DFT results

Q: What does GGA-PBE give for InGa2AlO6 [Cm]?
A: The volume of the conventional unit cell is 231.1 Å³ and the number of atoms in the cell is 20.

Task: estimate the r²SCAN result for Ni2CoAl [I4/mmm].
Answer: unit cell volume 89.28 Å³ and number of atoms in the cell 8